DFT results

Task: estimate the PBEsol result for beta-AgI in P63mc.
Answer: frequency of the lowest Γ-point optical mode (negative values denote imaginary frequencies) 20.49 cm⁻¹

Q: What does LDA give for SnPb2STe2 in P-3m1, #164?
A: The frequency of the lowest Γ-point optical mode (negative values denote imaginary frequencies) is 11.77 cm⁻¹.

Task: estimate the PBEsol result for T2-Al2MgC2 in P-3m1, #164.
Answer: frequency of the lowest Γ-point optical mode (negative values denote imaginary frequencies) 220.7 cm⁻¹, lattice thermal conductivity at 300 K, averaged over x, y and z 17.98 W/mK, 300 K lattice thermal conductivity (LTC) transverse to the c axis 20.01 W/mK, c-axis phonon thermal conductivity κph at T = 300 K 13.90 W/mK and average lattice thermal conductivity of the isotopically pure crystal at 300 K 18.45 W/mK

Q: What does PBEsol give for WMoN in R3m?
A: The frequency of the lowest Γ-point optical mode (negative values denote imaginary frequencies) is 121.8 cm⁻¹, the basal-plane resistivity due to electron-phonon scattering at 300 K is 28.27 uOhm cm, the phonon-induced electrical resistivity in the c direction at 300 K is 42.25 uOhm cm, the electron-phonon coupling strength λ is 0.650 and the electron mean free path (EMFP) at 300 K is 3.606 nm.